Computed values

MS0 run on IrRuGe4 (space group P4/mmm) finished: volume of the conventional unit cell (Z = 1) = 100.9 Å³
DFT-PBEsol run on Ba2SrSO6 (space group Fm-3m) finished: conventional cell volume (Z = 4) = 537.0 Å³
optB88-vdW run on Ti₂PSb (space group P6₃/mmc, hexagonal) finished: cell volume (8 atoms) = 147.4 Å³, volume per atom = 18.43 Å³
SevenNet-0 (machine-learned potential) run on TiPd₂ (space group C2/m, monoclinic) finished: unit cell volume = 93.06 Å³, number of formula units Z = 2
PET-MAD-S 1.6 (machine-learned potential) run on AuCuSn₂ (space group P-3m1, trigonal) finished: volume of the unit cell (Z = 1) = 82.87 Å³
DFT-HSE06 run on Lu8O8H7F (space group R3m) finished: cell volume V (hexagonal axes) = 859.2 Å³, number of atoms in the cell = 72, volume per atom = 11.93 Å³
PET-OMAD-S (machine-learned potential) run on Al₂CS (space group R3m, rhombohedral) finished: unit cell volume (hexagonal axes) = 183.7 Å³, number of formula units Z = 3, volume per atom = 15.31 Å³
DFT-r2SCAN run on Y3Sc4Se8 (space group R-3m) finished: cell volume (hexagonal axes) = 1043 Å³, number of formula units Z = 3
DFT (LDA) run on Sn₄PbGe₃ (space group P3m1, trigonal) finished: volume of the conventional unit cell = 243.4 Å³, number of formula units Z = 1
DFT-r2SCAN run on Zr₄InAl (space group P-6m2, hexagonal) finished: volume of the conventional unit cell = 129.0 Å³, number of formula units Z = 1
DFT-r2SCAN run on MnRhAs2 (space group Pmn21) finished: volume of the unit cell = 129.8 Å³, number of atoms in the cell = 8
SevenNet-l3i5+D3(BJ) (machine-learned potential) run on corundum-type In₂O₃ (space group R-3c, rhombohedral) finished: volume of the conventional unit cell (hexagonal axes) = 391.2 Å³, number of atoms in the cell = 30, volume per atom = 13.04 Å³
DFT-r2SCAN run on LaNiGa₂ (space group Cmmm, orthorhombic) finished: cell volume = 316.0 Å³, number of atoms in the cell = 16, volume per atom = 19.75 Å³
DFT-HSE06 run on Cs₂HfO₃ (space group Cmce, orthorhombic) finished: conventional cell volume = 1211 Å³, number of formula units Z = 8, volume per atom = 25.22 Å³
DFT-HSE06 run on Au₃VSSe₃ (space group R3m, rhombohedral) finished: unit-cell volume (hexagonal axes, 24 atoms) = 649.4 Å³
DFT-PBE run on NdCo₄Si₂ (space group P4₂/mnm, tetragonal) finished: volume of the unit cell = 191.0 Å³, number of formula units Z = 2
r²SCAN+SOC run on RbSnH₂ (space group C2, monoclinic) finished: cell volume V = 468.9 Å³, number of atoms in the cell = 16
DFT-PBE run on Pd₁₄Ni₆Bi₇ (space group R-3, rhombohedral) finished: conventional cell volume (hexagonal axes) = 1408 Å³, number of formula units Z = 3, volume per atom = 17.38 Å³
PET-OMat (a learned potential that was trained on PBE), at its own relaxed structure and not DFT's run on C11b Hf₂Cu finished: conventional cell volume = 112.1 Å³, number of atoms in the cell = 6
DFT (LDA) run on Co₂NiGa (space group P4/mmm, tetragonal) finished: unit cell volume (Z = 1) = 42.68 Å³, volume per atom = 10.67 Å³
r²SCAN-L run on ZrTaNb2Ge2 (space group P4mm) finished: unit cell volume (Z = 1) = 107.3 Å³
DFT-r2SCAN run on BeAl₂Si₂O₈ (space group I4₁/acd, tetragonal) finished: cell volume V (Z = 8) = 901.7 Å³
DFT-HSE06 run on LuBiO₃ (space group R3c, rhombohedral) finished: unit cell volume (hexagonal axes) = 471.9 Å³, number of atoms in the cell = 30
DFT-r2SCAN run on LiBaAlSb2 (space group I-4m2) finished: unit cell volume (10 atoms) = 281.7 Å³